Calculated properties

Within r2SCAN-L, V2Sn in I4/mmm, tetragonal (at p = 9 GPa) is found to have a mean atomic volume of 15.0 Å³ per atom.

Within r2SCAN+rVV10, amorphous Si65H35 at 1.953 g/cm³ (remark: a learned potential made the glass; the alloy has partly unmixed; this method failed its lab check; its conductivities tend to be low) is found to have a thermal conductivity (Allen-Feldman, 100 K) of 0.311 W m-1 K-1, a thermal conductivity (Allen-Feldman, 150 K) of 0.394 W m-1 K-1, a thermal conductivity (Allen-Feldman, 200 K) of 0.445 W m-1 K-1, a thermal conductivity (Allen-Feldman, 250 K) of 0.478 W m-1 K-1, a thermal conductivity (Allen-Feldman, 400 K) of 0.524 W m-1 K-1 and a thermal conductivity (Allen-Feldman, 500 K) of 0.537 W m-1 K-1.

Within EV93, a Hg_Al center (site 1 of 2) in ordered Sc0.625Al0.375N in P2/m, monoclinic (1 out of 6) (remark: doubtful: the moment doesn't fit the electron count, so bands are partly filled on this k-mesh) is found to have a calculated gap between the highest occupied and lowest unoccupied levels of 0.000 eV.

Electrons in CaGaB3O7 in Cmme was studied in HSE06+SOC, where its thermoelectric power (TEP) at 600 K with doping of 1e+18 per cubic centimetre equals -516 μV K⁻¹, its thermoelectric power (TEP) at 600 K with doping of 1e+19 per cubic centimetre equals -320 μV K⁻¹ and its thermoelectric power (TEP) at 600 K with doping of 1e+20 per cubic centimetre equals -141 μV K⁻¹.

Within r2SCAN+rVV10, C12H8N2O7S in Cc is found to have a hull distance of 466 meV/atom, a cohesive energy of 5.00 eV/atom and a density ρ of 1.72 g cm⁻³.

Ba3Sr4O7(0 1 1) in Immm, orthorhombic (terminated by a half layer of O, with Sr, O, Sr, O and Ba beneath) was studied in r²SCAN, where its surface formation energy equals 0.66 J m-2.

Na4PmTm3Te8 in R-3m, rhombohedral was studied in r2SCAN+rVV10 shifted to the HSE06 gap (remark: 4f levels left out), where its calculated absorption edge offset above E_g equals 1.00 eV, its energy at which direct absorption first reaches 10 per micrometre equals 2.94 eV, its α_dir(589 nm) equals 0.19 per μm and its ideal solar cell efficiency η (thickness L = 0.5 μm, direct absorption) equals 9.3 %.

Within GGA-PBEsol, DyCuSi(11-20) in P6_3/mmc, hexagonal (t_film = 4.1 Å) is found to have an electron work function of 3.82 eV.